DFT results

[r2SCAN+U] BaFe2Nb4O14 (P-1): average Bader volume of Ba = 27.0 Å³, average Bader volume of Fe = 7.6 Å³, average Bader volume of Nb = 11.3 Å³, average Bader volume of O = 17.0 Å³
[r²SCAN] Ni8Si2B (C2/m, #12): average Bader volume of Ni = 10.6 Å³, average Bader volume of Si = 10.1 Å³, average Bader volume of B = 7.4 Å³
[r2SCAN+U+rVV10] CsMnIn2Cl5 (I4/mcm): average Bader volume of Cs = 34.8 Å³, average Bader volume of Mn = 13.7 Å³, average Bader volume of In = 28.9 Å³, average Bader volume of Cl = 31.3 Å³
[r²SCAN] Ra2LuRuO6 (Fm-3m): average Bader volume of Ra = 24.3 Å³, average Bader volume of Lu = 11.5 Å³, average Bader volume of Ru = 9.8 Å³, average Bader volume of O = 12.8 Å³
[r2SCAN+U+rVV10] Fe2CsGeI8 (P1, #1): average Bader volume of Cs = 41.6 Å³, average Bader volume of Fe = 15.3 Å³, average Bader volume of Ge = 19.6 Å³, average Bader volume of I = 49.4 Å³
[r²SCAN] Ti2Li3NaO6 (C2/m, #12): average Bader volume of Na = 6.8 Å³, average Bader volume of Li = 3.1 Å³, average Bader volume of Ti = 6.7 Å³, average Bader volume of O = 13.9 Å³
[r2SCAN+rVV10] C5H5BBrF4N (C2/c): average Bader volume of C = 10.2 Å³, average Bader volume of H = 5.2 Å³, average Bader volume of B = 1.0 Å³, average Bader volume of N = 12.3 Å³, average Bader volume of Br = 35.3 Å³, average Bader volume of F = 15.7 Å³
[r²SCAN] NbLi4O4 (I4/m, #87): average Bader volume of Li = 3.0 Å³, average Bader volume of Nb = 14.1 Å³, average Bader volume of O = 17.3 Å³